First-principles data

In₂Ni (No. 140), in the unit cell of IrIn₂; GGA-PBEsol; electronic density of states near the Fermi level (within about 0.2 eV) 0.483 states/eV per atom
Y4Sb2AsTe (P2/m); r²SCAN+rVV10; hyperbolic window width 0.00 eV; ⟨ε2^inter⟩ (800–2500 nm) 2.6
Sn₃In (No. 139); AM05; theoretical VBM–CBM gap 0.00 eV
AlCuTe₂ (No. 6); HSE; optical permittivity ε_opt 7.32; refraction index 2.71; birefringence Δn 0.265; sub-gap reflectivity R 0.212; clamped-ion polarisability 17.1 Å³ per formula unit; vs experiment: AlCuTe2 (chalcopyrite, I-42d): refractive index = 3.3
Ca₃SrGe₂ (No. 26); r²SCAN with spin–orbit coupling (remark: The undoped crystal's own electrons and holes change the coefficient by 10 μV/K or more up to 10¹⁸ per cm³ at 600 K and up to 10¹⁹ at 900 K, and the second set's often at heavier doping and lower temperature too. Those values, of which some even have their sign reversed, hang on the gap, and on giving electrons and holes the same relaxation time. r2SCAN usually makes a gap too narrow. HSE06 gives these bands a gap of 0.81 eV); intrinsic Seebeck coefficient at 600 K -306 μV/K; intrinsic Seebeck coefficient at 900 K -261 μV/K
wurtzite AlN, Zr_{Al}-O_{N}; HSE (remark: another spin is within 0.1 eV); total magnetisation (charge state 0) 2 μ_B
ZnCd₇S₈ (No. 44), neutral point defect V_{Cd} (site 2 of 4), simulation box of 32 atoms; r²SCAN+D4 (remark: doubtful: the moment doesn't fit the electron count, so bands are partly filled on this k-mesh); total spin moment per cell 1.675 μ_B; maximum atom-resolved spin moment 0.170 μ_B
Zn₁₂Au₆Mg (No. 148); r²SCAN; Mg-site Vzz 1.33 ×10²¹ V/m²; electric field gradient asymmetry η at the magnesium nucleus 0.00; size of the Mg NMR quadrupolar coupling CQ 6.38 MHz; frequency of the uppermost Mg NQR line 1.91 MHz
P-6m2 MoC(10-10) on Pnma LaYO3(100); r²SCAN+rVV10 (remark: this method failed a lab check: work of separation); work of separation W_sep 1.83 J m⁻²
Ba₃ScCO₃F₇ (No. 63), point defect F_{O}, Wyckoff position 8g (0.1, 0.59, 0.25), chemical potential limit giving the lowest defect formation energy; r²SCAN with HSE06 band edges (remark: further charges may be stable); formation energy for EF in the middle of the band gap 1.87 eV
CuAu-ordered GaInP₂; r²SCAN with spin–orbit coupling; intrinsic carrier concentration at 900 K 6.7e+15 cm⁻³
C7H5As (Pc); B1WC; theoretical direct gap Eg,dir 3.907 eV
Ga₃Co₄Mn (No. 47); r²SCAN; intensity reflection coefficient at 450 nm 48 %; intensity reflection coefficient at 550 nm 47 %; intensity reflection coefficient at 633 nm 48 %; intensity reflection coefficient at 650 nm 48 %
Pbcn Rh₂S₃ (100)/Pa-3 PtAs₂ (100); r²SCAN+rVV10; work of separation W_sep 2.35 J m⁻²; shortest nearest-neighbour distance across the interface 2.37 Å; interfacial dipole 0.14 eV
Na₃Mg₆ScP₆O₂₄ (No. 167); r²SCAN (remark: without LO-TO splitting); highest Γ-point phonon frequency 1147 cm⁻¹
SnNb₂C MAX phase; r²SCAN; colour parameter L* 73; CIELAB a* (+ red, − green) 4; b* -1; colour coordinate C* (CIELAB) 5
TiZrHfO₆ (No. 156); r²SCAN+rVV10 (remark: doubtful: it includes the strain energy of another functional's geometry); formation energy per atom -3.61 eV per atom
ZrLa₄N₅ (No. 79); r²SCAN; modulus of rigidity (G) 69.9 GPa; modulus of elasticity 177 GPa; Poisson's ratio ν 0.27; D_calc 6.91 g/cc; bulk modulus B 125 GPa; universal anisotropy index A^U 0.15
Pb₂SeTe (No. 227); GAM; relative energy vs. Imma ordering -9.782 meV per atom
C₄H₆As₁₀ (No. 14), pressure: 1 GPa; HSE06+D3(BJ); theoretical VBM–CBM gap 0.46 eV
U₂TlSe₆ (No. 71); r²SCAN+rVV10; Fermi-level density of states g(EF) in the presence of SOC 0.21 per eV per atom
CmH₂Br (No. 166); HSE; theoretical band gap of the monolayer 2.66 eV
Mn₂WSi (No. 225); PET-OMat-S (machine-learned potential); K0 272 GPa
Sn₃Ni₇ (No. 12); r²SCAN; imaginary dielectric function ε2 (interband only) at 0.5 eV 67; imaginary dielectric function ε2 (interband only) at 0.75 eV 53; imaginary dielectric function ε2 (interband only) at 1 eV 50; imaginary dielectric function ε2 (interband only) at 1.25 eV 37; imaginary dielectric function ε2 (interband only) at 1.5 eV 27; imaginary dielectric function ε2 (interband only) at 2 eV 15